First-principles data

rocksalt barium selenide, temperature: 300, bands: hse06, carriers: holes, doping: 19 | r²SCAN's bands fitted to HSE06's (with spin-orbit coupling) | band gap of the bands used, in HSE06 with spin-orbit coupling 2.66 eV
SiS2 [C2/m] | RPA@r²SCAN | energy of formation -0.63 eV per atom [measured: SiS2 (Ibam): formation enthalpy -250.6 kJ/mol (298 K)]
W3Ca2O8 [#8], T = 600 K | r²SCAN+U | lattice thermal conductivity (a) 3.5 W/(m K) | lattice thermal conductivity (b) 5.4 W/(m K) | lattice thermal conductivity (c) 6.1 W/(m K)
ScI3 [R-3], sheet, 1 layer | r²SCAN+D3(BJ) | cleavage energy 0.20 J/m²
Tl2CuPdF6 [I4/mmm] | r²SCAN | energy above hull 6 meV/atom | cohesive energy 3.53 eV/atom | density 7.71 g/cm³ | formation energy with spin-orbit coupling -1.748 eV/atom
La2Ni3 [Cmce], (110) surface, 8.8 Å film | r²SCAN (remark: doubtful: it includes the strain energy of another functional's geometry) | surface energy 1.13 J/m²
Zn2SrCs2S4 [#12] | r²SCAN+rVV10 shifted to the HSE06 gap | onset of direct absorption at 1 per μm 3.69 eV | calculated onset above band gap 0.21 eV | onset of direct absorption at 10 per μm 4.55 eV | direct absorption at 589 nm 0.00 per μm | efficiency of an ideal solar cell 0.5 μm thick by direct absorption 0.7 %
Gd0.375Y0.625NbO4 [C2/c], random alloy | r²SCAN | mean nearest neighbour distances (Gd–O) 2.39 Å | mean nearest neighbour distances (Y–O) 2.36 Å
Ir3MoHf4 [#139] | r²SCAN | plasma frequency 4.38 eV | rms Fermi velocity 6.09 ×10⁵ m/s | resistivity times mean free path 16.2 ×10⁻¹⁶ Ω m² | lowest plasma frequency 3.10 eV | highest plasma frequency 4.89 eV | resistivity times mean free path along best axis 13.1 ×10⁻¹⁶ Ω m²
PdBiSbO6 [#163], T = 300 K | r²SCAN | cubic forces at classical thermal displacements percent of harmonic 14 | four phonon percent of heat carrying phonons scattering 7 | tunnelling percent of conductivity 5
GaFeI6 [#8], at 2 GPa | LDA | largest spin moment on one atom 3.337 μB
Pu2CrCs2Se6 [#12] | r²SCAN+rVV10 | field gradient Vzz (Cs) -12.8 ×10²¹ V/m² | field gradient's asymmetry (Cs) 0.19 | quadrupole coupling size (Cs) 1.06 MHz | highest NQR line (Cs) 0.227 MHz | field gradient Vzz (Cr) -0.97 ×10²¹ V/m² | field gradient's asymmetry (Cr) 0.96
La5YN6 [C2/m] | r²SCAN shifted to the HSE06 gap | refractive index at long wavelengths 3.14 | electronic permittivity 9.85 | refractive index at 589 nm 2.71 | birefringence at long wavelengths 0.043 | birefringence at 589 nm 0.056 | onset of direct absorption at 1 per μm 0.90 eV
Ir2WV [#65] | r²SCAN | energy of formation -0.42 eV per atom
Rh3ScB2 [#191] | GGA-PBEsol | density of states within about 0.2 eV of the Fermi level 0.436 states/eV per atom | shear modulus (Hill average) 114.2 GPa | Young's modulus (Hill average) 295.8 GPa | elastic constant C11 405.0 GPa | elastic constant C12 126.8 GPa | elastic constant C13 190.4 GPa
Pb2ScLiO6 [#146], [11-20] axis strained uniaxially by +1.6% | r²SCAN | volume 12.6 Å³ per atom
C10H14Cu2I2N4Se2 [#14] | r²SCAN+rVV10 | energy above hull 210 meV/atom | cohesive energy 4.36 eV/atom | density 3.04 g/cm³ | formation energy with spin-orbit coupling -0.073 eV/atom
ZnSiAs2 (100) (I-42d) grown on AlInP2 (001) (P-4m2) [zincblende (100)], coincidence cell 4 | r²SCAN+rVV10 with HSE06 band edges (remark: not checked against measurements) | valence offset (film less substrate) 0.59 eV | conduction offset (film less substrate) 0.09 eV
MoSmO4Cl [#12], neutral missing oxygen atom (v_O), under O-rich conditions, 4i site with fractional coordinates 0.46, 0, 0.21 | r²SCAN | defect formation energy 5.32 eV
C14H7N4O12Rb [#2] | r²SCAN+rVV10 | electrons per atom (filled shells, N 2p) 1.8 | band centre from the valence band top (filled shells, N 2p) -7.69 eV | electrons per atom (filled shells, H 1s) 0.6 | band centre from the valence band top (filled shells, H 1s) -5.85 eV
In3IrK [#221] | r²SCAN | electrons per atom (filled shells, K 3p) 6.0 | band centre from the Fermi level (filled shells, K 3p) -16.05 eV | electrons per atom (filled shells, Ir 5d) 8.1 | band centre from the Fermi level (filled shells, Ir 5d) -3.39 eV | electrons per atom (filled shells, In 5s) 1.3 | band centre from the Fermi level (filled shells, In 5s) -6.05 eV
CsF (100) (Fm-3m) grown on AlP (110) (F-43m) | r²SCAN+rVV10 with HSE06 band edges | valence offset (film less substrate) -2.24 eV | conduction offset (film less substrate) 2.84 eV
CeScSb [I4/mmm] | r²SCAN+rVV10 | reflectance (450 nm) 40 % | reflectance (550 nm) 33 % | reflectance (633 nm) 32 % | reflectance (650 nm) 32 %
Ga2In2AsSb3 [#25], biaxially strained by +2% in the (100) plane, cell otherwise fixed | r²SCAN | lowest optical phonon at the zone centre (negative if imaginary) 42.69 cm⁻¹
Pb3Ca2O8 [#12] | r²SCAN | density 6.947 g/cm³ | mean distance to the nearest neighbour 2.195 Å | lattice constant a 11.55 Å | lattice constant b 6.624 Å | lattice constant c 5.554 Å | β of the conventional cell 111.0 °
InZrSc2N [#123] | r²SCAN | mean Bader basin volume (Sc) 11.7 Å³ | mean Bader basin volume (Zr) 16.9 Å³ | mean Bader basin volume (In) 34.8 Å³ | mean Bader basin volume (N) 14.0 Å³
Cs4AgAuF [P21/m] | r²SCAN | nearest neighbours (Cs–F) 2.76 Å | nearest neighbours (Cs–Au) 3.61 Å | nearest neighbours (Cs–Ag) 3.90 Å
MoP4O12 [#15] | r²SCAN+U | volume 12.8 Å³ per atom
MgPb3S3Se [#160] | PET-MAD-S 1.6 (machine-learned potential) | lowest optical phonon at the zone centre (negative if imaginary) 37.36 cm⁻¹
Pd3Ni4Mo [#139] | r²SCAN | electrons per atom (filled shells, Mo 4d) 5.2 | band centre from the Fermi level (filled shells, Mo 4d) -3.45 eV | electrons per atom (filled shells, Ni 3d) 8.8 | band centre from the Fermi level (filled shells, Ni 3d) -1.85 eV | electrons per atom (filled shells, Pd 4d) 9.3 | band centre from the Fermi level (filled shells, Pd 4d) -3.42 eV
Y2AtBr2 [#12] | r²SCAN+rVV10 shifted to the HSE06 gap | refractive index at 589 nm (at 47° from c) 2.34 | refractive index at 589 nm (at 16° from a) 2.33 | refractive index at 589 nm (along b) 4.82
Pt2Rh6W [#12] | r²SCAN | mean Bader charge (W) 1.26 e | mean Bader charge (Rh) -0.05 e | mean Bader charge (Pt) -0.49 e